We ran r2SCAN+rVV10, for the best-conducting or the mean polarisation on V3PN (space group Cmcm) and found that its energy of the first plasmon for the polarisation of highest conductivity or averaged over polarisations is 22.40 eV.
When cubic CsPbBr3 (space group Pm-3m) is calculated with r2SCAN+rVV10, the pressure derivative of the average refractive index (dn/dP) is 46.34 10⁻³ per GPa, the largest stress-optical coefficient is 68.2 per TPa, the maximum acousto-optic figure of merit M2 for longitudinal waves is 101.43 10⁻¹⁵ s³/kg and the largest Brillouin scattering figure of merit n⁷p²/ρv is 1518.4 10⁻⁹ m² s/kg.
When Bi2Ta3S6 (space group P-62m) is calculated with r2SCAN meta-GGA, the magnetization M is 0.00 μ_B/atom.
When Cr1 Fe2 O6 Ru1 (space group R3, #146) is calculated with r2SCAN+U, the magnetization M is 0.40 μ_B/atom.